matlockite-type barium chloride fluoride in P4/nmm, #129, electrons in the conduction band / r2SCAN + SOC / Seebeck coefficient (1e+18 cm⁻³ doping, 900 K) -567 uV/K / Seebeck coefficient (1e+19 cm⁻³ doping, 900 K) -370 uV/K / Seebeck coefficient (1e+20 cm⁻³ doping, 900 K) -182 uV/K
HfSnO$_{4}$ in I4$_{1}$md, #109, electrons in the conduction band / HSE06 + SOC / Seebeck coefficient (1e+18 cm⁻³ doping, 900 K) -502 uV/K / Seebeck coefficient (1e+19 cm⁻³ doping, 900 K) -306 uV/K / Seebeck coefficient (1e+20 cm⁻³ doping, 900 K) -131 uV/K
Ba$_{3}$P$_{2}$S$_{8}$ (barium orthothiophosphate) in P$\bar{3}$m1, #164, electrons in the conduction band / r2SCAN + SOC / Seebeck coefficient (1e+18 cm⁻³ doping, 900 K) -576 uV/K / Seebeck coefficient (1e+19 cm⁻³ doping, 900 K) -379 uV/K / Seebeck coefficient (1e+20 cm⁻³ doping, 900 K) -194 uV/K / Seebeck coefficient (1e+21 cm⁻³ doping, 900 K) -64 uV/K
NaCuO$_{2}$ (sodium cuprate(III)) in C2/m, #12, holes / r2SCAN + SOC (remark: The undoped crystal's own electrons and holes change the coefficient by 10 μV/K or more up to 10¹⁸ per cm³ at 600 K and up to 10¹⁹ at 900 K, and the second set's often at heavier doping and lower temperature too. Those values, of which some even have their sign reversed, hang on the gap, and on giving electrons and holes the same relaxation time. r2SCAN usually makes a gap too narrow. HSE06 gives these bands a gap of 2.52 eV) / Seebeck coefficient (1e+18 cm⁻³ doping, 900 K) -236 uV/K / Seebeck coefficient (1e+19 cm⁻³ doping, 900 K) 227 uV/K / Seebeck coefficient (1e+20 cm⁻³ doping, 900 K) 485 uV/K / Seebeck coefficient (1e+21 cm⁻³ doping, 900 K) 296 uV/K
Ti$_{3}$Ni$_{4}$Sb$_{4}$ in I$\bar{4}$2m, #121, electrons in the conduction band / HSE06 + SOC / Seebeck coefficient (1e+18 cm⁻³ doping, 900 K) -185 uV/K / Seebeck coefficient (1e+19 cm⁻³ doping, 900 K) -464 uV/K / Seebeck coefficient (1e+20 cm⁻³ doping, 900 K) -315 uV/K / Seebeck coefficient (1e+21 cm⁻³ doping, 900 K) -146 uV/K
tetragonal yttrium oxyfluoride in P4/nmm, #129, holes / HSE06 + SOC / Seebeck coefficient (1e+18 cm⁻³ doping, 900 K) 867 uV/K / Seebeck coefficient (1e+19 cm⁻³ doping, 900 K) 669 uV/K / Seebeck coefficient (1e+20 cm⁻³ doping, 900 K) 470 uV/K / Seebeck coefficient (1e+21 cm⁻³ doping, 900 K) 272 uV/K
Ag$_{2}$CdSiTe$_{3}$Se in Cm, #8, holes / HSE06 + SOC / Seebeck coefficient (1e+18 cm⁻³ doping, 900 K) 651 uV/K / Seebeck coefficient (1e+19 cm⁻³ doping, 900 K) 467 uV/K / Seebeck coefficient (1e+20 cm⁻³ doping, 900 K) 281 uV/K / Seebeck coefficient (1e+21 cm⁻³ doping, 900 K) 125 uV/K
La$_{2}$SnO$_{5}$ in Pnma, #62, electrons in the conduction band / r2SCAN + SOC / Seebeck coefficient (1e+18 cm⁻³ doping, 900 K) -545 uV/K / Seebeck coefficient (1e+19 cm⁻³ doping, 900 K) -348 uV/K / Seebeck coefficient (1e+20 cm⁻³ doping, 900 K) -165 uV/K
KNaTe in Pnma, #62, holes / HSE06 + SOC / Seebeck coefficient (1e+18 cm⁻³ doping, 900 K) 711 uV/K / Seebeck coefficient (1e+19 cm⁻³ doping, 900 K) 513 uV/K / Seebeck coefficient (1e+20 cm⁻³ doping, 900 K) 317 uV/K / Seebeck coefficient (1e+21 cm⁻³ doping, 900 K) 135 uV/K
In$_{4}$Se$_{3}$ (tetraindium triselenide) in Pnnm, #58, holes / HSE06 + SOC / Seebeck coefficient (1e+18 cm⁻³ doping, 900 K) 154 uV/K / Seebeck coefficient (1e+19 cm⁻³ doping, 900 K) 314 uV/K / Seebeck coefficient (1e+20 cm⁻³ doping, 900 K) 151 uV/K / Seebeck coefficient (1e+21 cm⁻³ doping, 900 K) 68 uV/K
Sr$_{2}$Cu$_{2}$ZnO$_{2}$S$_{2}$ in I4/mmm, #139, electrons in the conduction band / HSE06 + SOC / Seebeck coefficient (1e+18 cm⁻³ doping, 900 K) -456 uV/K / Seebeck coefficient (1e+19 cm⁻³ doping, 900 K) -262 uV/K / Seebeck coefficient (1e+20 cm⁻³ doping, 900 K) -101 uV/K
MgAgSb (magnesium silver antimonide) in F$\bar{4}$3m, #216, electrons in the conduction band / r2SCAN + SOC (remark: The undoped crystal's own electrons and holes change the coefficient by 10 μV/K or more up to 10²¹ per cm³ at 300 K, up to 10²¹ at 600 K and up to 10²¹ at 900 K, and the second set's often at heavier doping and lower temperature too. Those values hang on the overlap, and on giving electrons and holes the same relaxation time. r2SCAN can close a real gap. HSE06 gives these bands no gap) / Seebeck coefficient (1e+18 cm⁻³ doping, 900 K) 0 uV/K / Seebeck coefficient (1e+19 cm⁻³ doping, 900 K) 0 uV/K / Seebeck coefficient (1e+20 cm⁻³ doping, 900 K) -2 uV/K / Seebeck coefficient (1e+21 cm⁻³ doping, 900 K) -23 uV/K
LiPrGe in P-62m, holes / HSE06 / Seebeck coefficient (1e+18 cm⁻³ doping, 900 K) -32 uV/K / Seebeck coefficient (1e+19 cm⁻³ doping, 900 K) -25 uV/K / Seebeck coefficient (1e+21 cm⁻³ doping, 900 K) 123 uV/K
Ag$_{5}$(PO$_{4}$)Te in P4/nmm, #129, holes / r2SCAN + SOC (remark: The undoped crystal's own electrons and holes change the coefficient by 10 μV/K or more up to 10¹⁹ per cm³ at 900 K, and the second set's often at heavier doping and lower temperature too. Those values hang on the gap, and on giving electrons and holes the same relaxation time. r2SCAN usually makes a gap too narrow. HSE06 gives these bands a gap of 1.37 eV) / Seebeck coefficient (1e+18 cm⁻³ doping, 900 K) 251 uV/K / Seebeck coefficient (1e+19 cm⁻³ doping, 900 K) 497 uV/K / Seebeck coefficient (1e+20 cm⁻³ doping, 900 K) 316 uV/K / Seebeck coefficient (1e+21 cm⁻³ doping, 900 K) 135 uV/K
HgCdO2 in C2/m, holes / HSE06 + SOC / Seebeck coefficient (1e+18 cm⁻³ doping, 900 K) 838 uV/K / Seebeck coefficient (1e+19 cm⁻³ doping, 900 K) 640 uV/K / Seebeck coefficient (1e+20 cm⁻³ doping, 900 K) 442 uV/K / Seebeck coefficient (1e+21 cm⁻³ doping, 900 K) 245 uV/K
ScSbS$_{3}$ in P2$_{1}$/m, #11, holes / r2SCAN + SOC (remark: The undoped crystal's own electrons and holes change the coefficient by 10 μV/K or more up to 10¹⁸ per cm³ at 900 K, and the second set's often at heavier doping and lower temperature too. Those values hang on the gap, and on giving electrons and holes the same relaxation time. r2SCAN usually makes a gap too narrow. HSE06 gives these bands a gap of 1.31 eV) / Seebeck coefficient (1e+18 cm⁻³ doping, 900 K) 466 uV/K / Seebeck coefficient (1e+19 cm⁻³ doping, 900 K) 388 uV/K / Seebeck coefficient (1e+20 cm⁻³ doping, 900 K) 200 uV/K / Seebeck coefficient (1e+21 cm⁻³ doping, 900 K) 56 uV/K
W$_{2}$Se$_{3}$S in P$\bar{6}$m2, #187, electrons in the conduction band / HSE06 + SOC / Seebeck coefficient (1e+18 cm⁻³ doping, 900 K) -338 uV/K / Seebeck coefficient (1e+19 cm⁻³ doping, 900 K) -327 uV/K / Seebeck coefficient (1e+20 cm⁻³ doping, 900 K) -139 uV/K
orthorhombic PZO, holes / HSE06 + SOC / Seebeck coefficient (1e+18 cm⁻³ doping, 900 K) 691 uV/K / Seebeck coefficient (1e+19 cm⁻³ doping, 900 K) 493 uV/K / Seebeck coefficient (1e+20 cm⁻³ doping, 900 K) 297 uV/K / Seebeck coefficient (1e+21 cm⁻³ doping, 900 K) 117 uV/K
InAlO$_{3}$ in Pnma, #62, electrons in the conduction band / HSE06 + SOC / Seebeck coefficient (1e+18 cm⁻³ doping, 900 K) -484 uV/K / Seebeck coefficient (1e+19 cm⁻³ doping, 900 K) -290 uV/K / Seebeck coefficient (1e+20 cm⁻³ doping, 900 K) -119 uV/K
SbAs$_{3}$Se$_{6}$ in P2$_{1}$/m, #11, holes / r2SCAN + SOC (remark: The undoped crystal's own electrons and holes change the coefficient by 10 μV/K or more up to 10¹⁸ per cm³ at 600 K and up to 10¹⁹ at 900 K, and the second set's often at heavier doping and lower temperature too. Those values, of which some even have their sign reversed, hang on the gap, and on giving electrons and holes the same relaxation time. r2SCAN usually makes a gap too narrow. HSE06 gives these bands a gap of 0.91 eV) / Seebeck coefficient (1e+18 cm⁻³ doping, 900 K) -148 uV/K / Seebeck coefficient (1e+19 cm⁻³ doping, 900 K) 284 uV/K / Seebeck coefficient (1e+20 cm⁻³ doping, 900 K) 280 uV/K / Seebeck coefficient (1e+21 cm⁻³ doping, 900 K) 112 uV/K
Nb$_{2}$Ru$_{3}$Si$_{2}$ in R3m, #160, electrons in the conduction band / r2SCAN + SOC (remark: The undoped crystal's own electrons and holes change the coefficient by 10 μV/K or more up to 10¹⁸ per cm³ at 300 K, up to 10¹⁹ at 600 K and up to 10²⁰ at 900 K, and the second set's often at heavier doping and lower temperature too. Those values hang on the gap, and on giving electrons and holes the same relaxation time. HSE06 gives these bands a gap of 0.65 eV) / Seebeck coefficient (1e+18 cm⁻³ doping, 900 K) -88 uV/K / Seebeck coefficient (1e+19 cm⁻³ doping, 900 K) -109 uV/K / Seebeck coefficient (1e+20 cm⁻³ doping, 900 K) -167 uV/K / Seebeck coefficient (1e+21 cm⁻³ doping, 900 K) -63 uV/K
SnGe$_{4}$Te$_{4}$Se in R3m, #160, electrons in the conduction band / r2SCAN + SOC (remark: The undoped crystal's own electrons and holes change the coefficient by 10 μV/K or more up to 10¹⁸ per cm³ at 600 K and up to 10¹⁹ at 900 K, and the second set's often at heavier doping and lower temperature too. Those values hang on the gap, and on giving electrons and holes the same relaxation time. r2SCAN usually makes a gap too narrow. HSE06 gives these bands a gap of 0.61 eV) / Seebeck coefficient (1e+18 cm⁻³ doping, 900 K) -43 uV/K / Seebeck coefficient (1e+19 cm⁻³ doping, 900 K) -275 uV/K / Seebeck coefficient (1e+20 cm⁻³ doping, 900 K) -270 uV/K / Seebeck coefficient (1e+21 cm⁻³ doping, 900 K) -139 uV/K
Na(H3PO4)(HSO4) in P21, electrons / HSE06 + SOC / Seebeck coefficient (1e+18 cm⁻³ doping, 900 K) -553 uV/K / Seebeck coefficient (1e+19 cm⁻³ doping, 900 K) -356 uV/K / Seebeck coefficient (1e+20 cm⁻³ doping, 900 K) -171 uV/K
K$_{5}$CuSb$_{2}$ in R$\bar{3}$m, #166, electrons in the conduction band / r2SCAN + SOC / Seebeck coefficient (1e+18 cm⁻³ doping, 900 K) -583 uV/K / Seebeck coefficient (1e+19 cm⁻³ doping, 900 K) -392 uV/K / Seebeck coefficient (1e+20 cm⁻³ doping, 900 K) -236 uV/K / Seebeck coefficient (1e+21 cm⁻³ doping, 900 K) -103 uV/K